HSE run on TiBiO3Cl in Pnma finished: conventional cell volume = 421.2 Å³, number of atoms in the cell = 24